When Se on S's site in Ba2SeS (space group R-3m) (in the growth that favours it most) is calculated with r2SCAN+rVV10 with HSE06 band edges, the E$_{form}$ (E$_{F}$ at midgap) is 0.19 eV.
When fluorine substituting for selenium in arsenic selenide (space group C2/m, monoclinic) (site 4i at 0.27 0 0.33, in the growth that favours it most) is calculated with r2SCAN+rVV10 with HSE06 band edges, the E$_{form}$ (E$_{F}$ at midgap) is 0.73 eV.
When interstitial H in CdInPS (space group R3m) (in the growth that favours it most) is calculated with r2SCAN+rVV10 with HSE06 band edges (remark: further charges may be stable), the E$_{form}$ (E$_{F}$ at midgap) is 1.19 eV.
We ran r2SCAN with HSE06 band edges on interstitial Al in wurtzite AlAs (space group P63mc) (in the growth that favours it most) (remark: further charges may be stable) and found that its E$_{form}$ (E$_{F}$ at midgap) is 2.86 eV.
When interstitial Ba in Ba2TiS4 (space group P21/m) (in the growth that favours it most) is calculated with r2SCAN+rVV10 with HSE06 band edges (remark: further charges may be stable), the E$_{form}$ (E$_{F}$ at midgap) is 2.61 eV.
We ran r2SCAN+rVV10 with HSE06 band edges on a native selenium interstitial in SnSiSe$_{3}$ (space group P2$_{1}$/c, monoclinic) (in the growth that favours it most) and found that its E$_{form}$ (E$_{F}$ at midgap) is 0.91 eV.
We ran r2SCAN+rVV10 with HSE06 band edges on a native oxygen interstitial in indium formate (space group P6$_{3}$, hexagonal) (in equilibrium with the phases into which the crystal would decompose) and found that its E$_{form}$ (E$_{F}$ at midgap) is 3.35 eV.
When Cu on Ti's site in CuTiPSe5 (space group P-1) (site 2i at 0.23 0.5 0.5, in the growth that favours it most) is calculated with r2SCAN+rVV10 with HSE06 band edges (remark: further charges may be stable), the E$_{form}$ (E$_{F}$ at midgap) is 0.91 eV.